Computed values

Formula, Space group, Method, Mean electron mass [m_e]
hexagonal Ba3Mn2O9Zr, P63/mmc, r2SCAN+U, 19.00